At the r²SCAN level, K$_3$Na$_2$InO$_4$ [P2$_1$/c] shows a bulk modulus divided by modulus of rigidity of 2.30, a compressional wave velocity of 4.71 km s⁻¹, a v$_t$ of 2.47 km s⁻¹, an average acoustic velocity of 2.76 km s⁻¹, a Debye temperature (Θ$_D$) of 316 K and a minimum phonon thermal conductivity of 0.79 W m⁻¹ K⁻¹.

According to PET-OMat-S (machine-learned potential), Ir3In2Al [P4/mmm] (+1.2% biaxial strain in the (001) plane) (remark: without LO-TO splitting) has a highest-frequency Γ mode without LO–TO splitting of 343 1/cm.

According to r²SCAN, La3InAl2 [P-3m1] has a wavelength at the reflectance minimum of 600 nm and a R$_{min}$ at the reflectivity dip of 55 %.

According to r2SCAN+U+rVV10 shifted to the HSE06 gap, CsTlFe2I8 [P-3] has a refractive index in the long-wavelength limit of 2.18, an electronic dielectric constant of 4.74, a refractive index at a wavelength of 589 nm of 2.96, a birefringence in the long-wavelength limit of 0.015, a birefringence Δn at 589 nm of 0.176 and an E$_{onset}$ (direct absorption, α = 1/μm) of 2.04 eV.

According to r²SCAN, CrNiRhIr [Pmm2] has an imaginary part of the dielectric constant due to interband transitions at 3 eV of 22 and an imaginary part of the dielectric constant due to interband transitions at 5 eV of 6.2.

At the r²SCAN level, xenotime-type HoAsO$_4$ shows a specific heat c$_v$ at 298 K of 0.361 J/g·K.

According to r2SCAN+rVV10, C$_3$H$_{14}$FGe$_2$InN$_2$O$_7$ [P$\bar{1}$] has an average electron effective mass of 0.69 m₀.

According to r²SCAN, SmMgSb [I4/mmm] (elements: metals) has a minimum swap energy ΔE$_{swap}$ over pairs of unlike atoms of 2.01 eV.